Calculated properties

Calculations on RhPd3Sb2 (C2/m, monoclinic) with DFT-r2SCAN yield an average atomic basin volume of rhodium from Bader analysis of 16.0 Å³, an average atomic basin volume of palladium from Bader analysis of 17.1 Å³ and an average atomic basin volume of antimony from Bader analysis of 18.6 Å³.
With r²SCAN+rVV10, we obtain for K2In2Se3 (C2/m, monoclinic) an average atomic basin volume of potassium from Bader analysis of 22.0 Å³, an average atomic basin volume of indium from Bader analysis of 25.6 Å³ and an average atomic basin volume of selenium from Bader analysis of 40.4 Å³.
Calculations on Sc2NiPt (P4/mmm, tetragonal) with DFT-r2SCAN yield an average atomic basin volume of scandium from Bader analysis of 10.5 Å³, an average atomic basin volume of nickel from Bader analysis of 19.9 Å³ and an average atomic basin volume of platinum from Bader analysis of 26.2 Å³.
With DFT-r2SCAN, we obtain for Cu2FeSiS4 (Pmn21, orthorhombic) an average atomic basin volume of copper from Bader analysis of 13.5 Å³, an average atomic basin volume of iron from Bader analysis of 13.1 Å³, an average atomic basin volume of silicon from Bader analysis of 6.1 Å³ and an average atomic basin volume of sulfur from Bader analysis of 24.2 Å³.
With DFT-r2SCAN, we obtain for La3Mg2Ni4 (C2/m, monoclinic) an average atomic basin volume of lanthanum from Bader analysis of 24.9 Å³, an average atomic basin volume of magnesium from Bader analysis of 8.5 Å³ and an average atomic basin volume of nickel from Bader analysis of 24.9 Å³.
Calculations on GeTeSe (Immm, orthorhombic) with r²SCAN+rVV10 yield an average atomic basin volume of germanium from Bader analysis of 17.9 Å³, an average atomic basin volume of tellurium from Bader analysis of 37.9 Å³ and an average atomic basin volume of selenium from Bader analysis of 34.2 Å³.
Calculations on Cu2CoF6 (P-1) with r²SCAN+U yield an average atomic basin volume of copper from Bader analysis of 9.5 Å³, an average atomic basin volume of cobalt from Bader analysis of 9.3 Å³ and an average atomic basin volume of fluorine from Bader analysis of 12.8 Å³.
With DFT-r2SCAN, we obtain for Ti6Pd5Sb (Cmmm, orthorhombic) an average atomic basin volume of titanium from Bader analysis of 11.2 Å³, an average atomic basin volume of palladium from Bader analysis of 20.5 Å³ and an average atomic basin volume of antimony from Bader analysis of 23.6 Å³.
Calculations on CaAcPH2 (Cmcm) with DFT-r2SCAN yield an average atomic basin volume of calcium from Bader analysis of 13.4 Å³, an average atomic basin volume of actinium from Bader analysis of 25.1 Å³, an average atomic basin volume of phosphorus from Bader analysis of 35.4 Å³ and an average atomic basin volume of hydrogen from Bader analysis of 10.3 Å³.
Calculations on NpAm4O10 (I4/mmm) with DFT-r2SCAN yield an average atomic basin volume of neptunium from Bader analysis of 14.9 Å³, an average atomic basin volume of americium from Bader analysis of 15.2 Å³ and an average atomic basin volume of oxygen from Bader analysis of 11.9 Å³.
With DFT-r2SCAN, we obtain for Na4PaU3S8 (R-3m, rhombohedral) an average atomic basin volume of sodium from Bader analysis of 9.3 Å³, an average atomic basin volume of protactinium from Bader analysis of 20.9 Å³, an average atomic basin volume of uranium from Bader analysis of 21.4 Å³ and an average atomic basin volume of sulfur from Bader analysis of 31.5 Å³.
Calculations on C12H13BrO2 (C2, monoclinic) with r²SCAN+rVV10 yield an average atomic basin volume of carbon from Bader analysis of 9.0 Å³, an average atomic basin volume of hydrogen from Bader analysis of 6.4 Å³, an average atomic basin volume of oxygen from Bader analysis of 15.7 Å³ and an average atomic basin volume of bromine from Bader analysis of 37.2 Å³.
With DFT-r2SCAN, we obtain for LaRhSn3 (P2/m, monoclinic) an average atomic basin volume of lanthanum from Bader analysis of 24.1 Å³, an average atomic basin volume of rhodium from Bader analysis of 23.0 Å³ and an average atomic basin volume of tin from Bader analysis of 27.1 Å³.
Calculations on Cs3Bi (Fm-3m) with r²SCAN+rVV10 yield an average atomic basin volume of cesium from Bader analysis of 41.4 Å³ and an average atomic basin volume of bismuth from Bader analysis of 71.6 Å³.
With DFT-r2SCAN, we obtain for RbNb2PS10 (Pc, monoclinic) an average atomic basin volume of rubidium from Bader analysis of 31.3 Å³, an average atomic basin volume of niobium from Bader analysis of 12.2 Å³, an average atomic basin volume of phosphorus from Bader analysis of 9.8 Å³ and an average atomic basin volume of sulfur from Bader analysis of 28.3 Å³.
With DFT-r2SCAN, we obtain for Ti4WRh3 (P4/mmm, tetragonal) an average atomic basin volume of titanium from Bader analysis of 9.6 Å³, an average atomic basin volume of tungsten from Bader analysis of 21.1 Å³ and an average atomic basin volume of rhodium from Bader analysis of 20.2 Å³.